Computed values

| compound | space group | system | functional | remark | result |
|---|---|---|---|---|---|
| alpha-As2Te3 | C2/m | V substituting for As (6-fold site), 1 in 12 | rVV10 | - | theoretical gap between filled and empty levels 0.000 eV |
| SnS2 | Fd-3m | Au-on-Sn substitution, 12.5% Au substitution | HSE06 hybrid DFT | - | theoretical gap between filled and empty levels 0.000 eV |
| SrAl2P2 | P63/mmc | neutral Al-on-P antisite, 40-atom cell | HSE06 hybrid DFT | doubtful: the moment doesn't fit the electron count, so bands are partly filled on this k-mesh | theoretical gap between filled and empty levels 0.000 eV; net spin moment of the cell 1 μB; largest spin moment on one atom 0.062 μB |
| Cs2PdH4 | P42/mnm | neutral H vacancy (site 2 of 2), 28 atoms per supercell | DD-PBE0 | - | theoretical gap between filled and empty levels 2.799 eV; net spin moment of the cell 1 μB; largest spin moment on one atom 0.374 μB |
| Sn2TiO4 | P42/mbc | Pd-on-Sn substitution, 1 of 8 replaced | revPBE0 | - | theoretical gap between filled and empty levels 1.381 eV; net spin moment of the cell 0.000 μB; largest spin moment on one atom 0.000 μB |
| RbGeVCl6 | P312 | neutral Cl interstitial, 27 atoms per supercell | HSE06 hybrid DFT | - | theoretical gap between filled and empty levels 1.305 eV; net spin moment of the cell 5 μB; largest spin moment on one atom 1.777 μB |
| Ag2GeSiTe4 | Fmm2 | In-on-Ge substitution, 1 of 4 replaced | HSE06 hybrid DFT | - | theoretical gap between filled and empty levels 0.000 eV |
| CuZnP2O7 | C2 | - | HSEsol | - | theoretical gap between filled and empty levels 3.373 eV; largest spin moment on one atom 0.805 μB |
| Pb5SnS5Se | Pm | neutral S vacancy (site 3 of 5), 24 atoms per supercell | GW (G0W0 from r2SCAN) | - | theoretical gap between filled and empty levels 0.221 eV |
| TiSn2PtSe8 | P3m1 | neutral Sn vacancy (site 2 of 2), 36 atoms per supercell | r2SCAN meta-GGA | doubtful: the moment doesn't fit the electron count, so bands are partly filled on this k-mesh | theoretical gap between filled and empty levels 0.000 eV |
| TiC2O6 | P21/c | B-on-C substitution, 25% B substitution | evGW0@r2SCAN | - | theoretical gap between filled and empty levels 3.144 eV |
| ordered InAs0.2Sb0.8 | I-4 | Te-on-Sb substitution, 1 of 12 replaced | HSE06 hybrid DFT | - | theoretical gap between filled and empty levels 0.000 eV |
| Sc2Zn2O5 | R3m | Pb-on-Sc substitution (5-fold site), 1 of 8 replaced | HSE06 hybrid DFT | - | theoretical gap between filled and empty levels 0.651 eV; net spin moment of the cell 1 μB; largest spin moment on one atom 0.210 μB |
| Ag2ZnSnS4 | I-42m | Mn substituting for Sn, 1 in 4 | DFT (PBEsol) | - | theoretical gap between filled and empty levels 0.000 eV |
| Si8C7Ge | F-43m | neutral C vacancy (site 2 of 2), 64 atoms per supercell | r2SCAN meta-GGA | - | theoretical gap between filled and empty levels 0.000 eV |
| TlGeSbBr6 | P312 | neutral Br vacancy, 27 atoms per supercell | r2SCANh | - | theoretical gap between filled and empty levels 1.490 eV; net spin moment of the cell 1 μB; largest spin moment on one atom 0.516 μB |
| CsTiTe2 | C2/c | - | DFT-LDA | - | theoretical gap between filled and empty levels 0.195 eV |
| Sn2Ge4SeTe5 | Pm | neutral Te vacancy (site 3 of 5), 24 atoms per supercell | DFT-LDA | - | theoretical gap between filled and empty levels 0.000 eV |
| AgCuInGaTe4 | I-4 | Hg-on-Ga substitution, 20% Hg substitution | DFT (PBEsol) | - | theoretical gap between filled and empty levels 0.000 eV |
| Bi2Si3O9 | P63/m | Pt-on-Si substitution, 1 of 6 replaced | WC | - | theoretical gap between filled and empty levels 0.265 eV |
| SbTeCl | P3m1 | neutral Te interstitial, 27 atoms per supercell | vdW-DF-C09 | - | theoretical gap between filled and empty levels 0.182 eV |
| chalcopyrite CdSiAs2 | - | W-on-Cd substitution, 1 of 8 replaced | DD-RSH-CAM | - | theoretical gap between filled and empty levels 0.742 eV |
| In6NPAs4 | Pm | neutral In vacancy (site 5 of 6), 24 atoms per supercell | DFT-LDA | - | theoretical gap between filled and empty levels 0.000 eV |
| In4GaBAs6 | P1 | neutral In vacancy (site 3 of 4), 36 atoms per supercell | DFT-LDA | - | theoretical gap between filled and empty levels 0.000 eV |